indium-gallium-zinc-oxygen glass (14.3 at.% In, 14.3 at.% Ga, 14.3 at.% Zn and 57.1 at.% O), P(Ga) defect, mean over sites; r2SCAN meta-GGA (remark: the same calculation in HSE06 failed its lab check; a learned potential made the glass; only 3 of 6 sites gave a value); (0/2+) defect level above the top of the valence band: 2.08 eV
Ag₂Se₃Sn (Imm2), Cr(Sn) defect; HSE06 hybrid DFT; (−/0) defect level above the top of the valence band: 0.07 eV; (−/0) defect level below the bottom of the conduction band: 0.04 eV